| Formula | Symmetry | Functional | Remark | Result |
|---|---|---|---|---|
| TaVB₂ | Pmc2₁, no. 26 | DFT-r2SCAN | - | magnetic moment per formula unit 0.00 μB |
| TiVGaN | P-3m1 | DFT-r2SCAN | - | total spin moment 0.00 μB per formula unit |
| Fe₂CoPt₄Cu | P4mm, no. 99 | DFT-r2SCAN | - | net moment 9.79 μB/formula unit |
| vacancy-ordered double perovskite Rb₂MoCl₆ | - | DFT (LDA) | - | net magnetic moment 2.00 μB/formula unit |
| K2InSb2 | Cmcm | r2SCAN+rVV10 | - | total magnetization per formula unit 0.00 μ_B |
| MnO₂ | C2/m, no. 12 | r2SCAN+U | the magnetic order is undecided | net moment 2.2 μB/formula unit |
| Zr2CuSb3 | P-4m2 | r2SCAN+rVV10 | - | total magnetization 0.00 μB per formula unit |
| YHf2N4 | I-42d | DFT-r2SCAN | - | total magnetic moment 0.00 μB per formula unit |
| FeCo₄Mn | P6/mmm, no. 191 | OFR2 | doubtful; another spin order may be lower | net moment 4.16 μB/formula unit |
| SrMnO₂(SO₄) | P2₁/c, no. 14 | r2SCAN+U | - | total magnetic moment per formula unit 0.00 μB |
| Pa₂F₉ | I-43m, no. 217 | DFT-r2SCAN | - | total spin moment 0.00 μB per formula unit |
| B₂SeS₂ | P2₁/m, no. 11 | DFT-r2SCAN | - | total magnetization per formula unit 0.00 μ_B |
| B2 NiMn | Pm-3m, no. 221 | DFT-PBE | - | net moment per formula unit 4.42 μB |
| Co₃AuAl₄ | P4/mmm, no. 123 | DFT-r2SCAN | - | net moment per formula unit 2.51 μB |
| Pu2Rh2In | P4/mbm | PBEsol+SOC | - | total magnetic moment per formula unit 8.71 μB |
| Ca2LaSbO6 | P21/c | r2SCANh | - | total spin moment 0.00 μB per formula unit |
| Na₃Y₃(BO₃)₄ | P6₃mc, no. 186 | r2SCAN+rVV10 | - | total magnetization 0.00 μB per formula unit |
| barium hexaferrite (BaFe₁₂O₁₉) | - | revPBE+D3 | D3 may have made this false | total magnetic moment 19.98 μB/formula unit |
| MnCoS | P-43m, no. 215 | DFT-PBE | another spin order may be lower | magnetic moment 3.51 μB per formula unit |
| HoAu₂ | I4/mmm, no. 139 | HISS | other calculations of this phase find no net moment | total magnetic moment 4.07 μB per formula unit |
| RuGaO₄ | P2₁/c, no. 14 | rMS-RPBEl | other calculations of this phase find no net moment | magnetic moment 1.08 μB/formula unit |
| ZnFeGaO4 | Imma | r2SCAN+U | - | total spin moment 0.00 μB/formula unit |
| RbMnHfF₇ | Cm, no. 8 | r2SCAN+U | - | magnetic moment per formula unit 0.00 μB |
| VCr | Pm-3m, no. 221 | revTPSS | - | total spin moment 0.00 μB/formula unit |
| ZnTe | Pnma, no. 62 | DFT-r2SCAN | - | total spin moment per formula unit 0.00 μB |
| FrCuNpTe₃ | Cmmm, no. 65 | r2SCAN+rVV10 | - | magnetic moment per formula unit 0.00 μB |
| NiAl₃SiN₅ | P-42₁m, no. 113 | DFT-r2SCAN | - | magnetic moment 0.00 μB per formula unit |
| Sr₄Bi₂Se | I-42d, no. 122 | r2SCAN+rVV10 | - | total magnetization per formula unit 0.00 μ_B |
| KGaS2 | I-42d | DFT-r2SCAN | - | total magnetic moment 0.00 μB per formula unit |
| Cu₄ZnCdO₈ | F-43m, no. 216 | DFT-PBEsol | - | net magnetic moment 6.48 μB/formula unit |
| Ti₄Ru₅Ni | P4/mmm, no. 123 | DFT-r2SCAN | another spin order may be lower | magnetic moment 2.01 μB per formula unit |
| CoPtH₆ | R-3, no. 148 | r2SCAN+SOC | another spin order may be lower | total magnetic moment per formula unit 1.00 μB |